Calculated properties

LaCeNi2Ge4 in Amm2 was studied in r²SCAN, where its energy above hull equals 1 meV/atom, its cohesive energy equals 4.88 eV/atom, its states at Fermi level equals 0.57 per eV per atom, its unenhanced Sommerfeld coefficient equals 10.80 mJ/(mol K²) and its density equals 7.51 g/cm³.